Computed values

crystal; space group; theory; remark; result
Pd3La4O10; No. 12; r²SCAN; -; unit cell volume (Z = 8) 1986 Å³
PtRh3Mo4; No. 35; HSE; -; "unit cell volume 230.1 Å³; number of formula units Z 2"
CrMnBa2O6; No. 123; GGA-PBE; not the ground state; "unit cell volume 123.4 Å³; number of formula units Z 1; volume per atom 12.34 Å³"
Ga3Co6Nb2Ta; No. 71; r²SCAN; -; "volume of the conventional unit cell 311.2 Å³; number of atoms in the cell 24"
FeCrSe2; No. 115; rVV10; not the ground state; conventional cell volume (4 atoms) 77.60 Å³
Zr2Co; I4/mcm; BEEF-vdW; -; cell volume V (Z = 4) 222.1 Å³
Ta2BaF6; No. 162; WC; -; "volume of the conventional unit cell 133.1 Å³; number of formula units Z 1"
BiSeBr; No. 156; vdW-DF3-opt2; -; conventional cell volume (3 atoms) 94.38 Å³